Computed values

rhombohedral TiGe₂N₄ (R-3m, no. 166)
functional: DFT (r2SCAN)
unit cell volume (hexagonal axes): 248.8 Å³
number of formula units Z: 3

orthorhombic CuSeCl (Cmce, no. 64)
functional: r2SCAN+rVV10
unit cell volume: 552.2 Å³
number of atoms in the cell: 24

trigonal TiIrAl₃ (P3m1, no. 156)
functional: optB86b-vdW
unit cell volume (Z = 1): 84.70 Å³
volume per atom: 16.94 Å³

cubic MnAu₂Ga (Fm-3m, no. 225)
functional: DFT (PBEsol)
unit cell volume: 252.6 Å³
number of formula units Z: 4

monoclinic Pb₃HfTi₂O₉ (Cm, no. 8)
functional: SevenNet-l3i5+D3(BJ) (machine-learned potential)
unit cell volume (30 atoms): 397.1 Å³

monoclinic Pt₃PdGe₄ (Pm, no. 6)
functional: r2SCAN+rVV10
unit cell volume: 129.3 Å³
number of atoms in the cell: 8

tetragonal Sc₅AuAl₄ (P4/mmm, no. 123)
functional: DFT (r2SCAN)
unit cell volume (10 atoms): 192.8 Å³

orthorhombic HfGeTi₂O₈ (Pmm2, no. 25)
functional: r2SCAN+rVV10
unit cell volume (Z = 1): 130.4 Å³

Y8Ge3AsTe3 (R-3m)
functional: r2SCAN+rVV10
unit cell volume (hexagonal axes, Z = 3): 1274 Å³
volume per atom: 28.30 Å³

tetragonal Al₂SbP (P-4m2, no. 115)
functional: DFT (PBEsol)
unit cell volume: 97.78 Å³
number of atoms in the cell: 4
volume per atom: 24.45 Å³

orthorhombic Ag₂CdSnS₂Se₂ (Fmm2, no. 42)
functional: hybrid DFT (HSE06)
unit cell volume (32 atoms): 847.0 Å³

trigonal Pt₃GeBi₅ (P31m, no. 157)
functional: r2SCAN+rVV10
unit cell volume (Z = 1): 222.2 Å³
volume per atom: 24.69 Å³